DFT results

Q: What does r²SCAN give for SnZn₄Mg₅ (space group P4/mmm, no. 123)?
A: The unscreened plasma frequency is 8.09 eV, the RMS Fermi velocity is 11.9 ×10⁵ m/s, the ρλ is 9.53 ×10⁻¹⁶ Ω m², the minimum plasma frequency is 7.51 eV, the maximum Drude plasma frequency is 8.36 eV and the product of resistivity and electron mean free path along the most favourable axis is 9.09 ×10⁻¹⁶ Ω m².